Simulation summary

hexagonal Na2Sr3 [P6_3/mmc, hexagonal]
functional: r²SCAN
atomic volume: 50.9 Å³/atom

KMgBi [P4/nmm]
functional: SevenNet-0 (machine-learned potential)
atomic volume: 35.3 Å³/atom